First-principles data

[r²SCAN] Y3Cu4Zn2 in C2/m, no. 12: main component V_zz of the EFG tensor at Zn = 7.94 ×10²¹ V/m², EFG asymmetry parameter η at the Zn site = 0.03, magnitude of C_Q(Zn) = 23.4 MHz, highest NQR transition frequency for Zn = 7.02 MHz